{"formula": "tetragonal sodium tetraphenylboron (C24H20BNa)", "sg": "I-42m", "xc": "r²SCAN+rVV10", "gap slope with pressure [meV/GPa]": -131, "theoretical gap slope with log volume [eV]": 1.48, "theoretical least direct gap slope with log volume [eV]": 1.25, "hydrostatic bulk modulus [GPa]": 11.3}
{"formula": "rhombohedral La1 Mg3 P3", "sg": "R-3", "xc": "r²SCAN", "gap slope with pressure [meV/GPa]": -13.8, "theoretical gap slope with log volume [eV]": 0.86, "theoretical least direct gap slope with log volume [eV]": 0.23, "hydrostatic bulk modulus [GPa]": 62.4}
{"formula": "monoclinic barium yttrium niobate (Ba2YNbO6)", "sg": "C2/m", "xc": "r²SCAN", "gap slope with pressure [meV/GPa]": 19.9, "theoretical gap slope with log volume [eV]": -2.87, "theoretical least direct gap slope with log volume [eV]": -3.00, "hydrostatic bulk modulus [GPa]": 144}
{"formula": "orthorhombic H6 Na3 Rh1", "sg": "Pnma", "xc": "r²SCAN", "gap slope with pressure [meV/GPa]": 35.7, "theoretical gap slope with log volume [eV]": -1.08, "theoretical least direct gap slope with log volume [eV]": -1.08, "hydrostatic bulk modulus [GPa]": 30.3}
{"formula": "triclinic Bi2 O24 P6 V3", "sg": "P1", "xc": "r²SCAN+U", "gap slope with pressure [meV/GPa]": -71.5, "theoretical gap slope with log volume [eV]": 4.84, "theoretical least direct gap slope with log volume [eV]": 4.85, "log moment slope with log volume": 0.15, "hydrostatic bulk modulus [GPa]": 67.7}
{"formula": "monoclinic Ag1 Cr3 O8", "sg": "C2/m", "xc": "r²SCAN+U", "gap slope with pressure [meV/GPa]": -47.4, "theoretical gap slope with log volume [eV]": 2.00, "theoretical least direct gap slope with log volume [eV]": 2.06, "log moment slope with log volume": -0.03, "hydrostatic bulk modulus [GPa]": 42.2}
{"formula": "triclinic C22H22CoN4O6", "sg": "P-1", "xc": "r²SCAN+rVV10", "gap slope with pressure [meV/GPa]": -54.0, "theoretical gap slope with log volume [eV]": 0.68, "log moment slope with log volume": -0.02, "hydrostatic bulk modulus [GPa]": 12.6}
{"formula": "cubic B6 Mg4 O12 S1", "sg": "I-43m", "xc": "r²SCAN", "gap slope with pressure [meV/GPa]": 46.2, "theoretical gap slope with log volume [eV]": -8.13, "theoretical least direct gap slope with log volume [eV]": -8.13, "hydrostatic bulk modulus [GPa]": 176}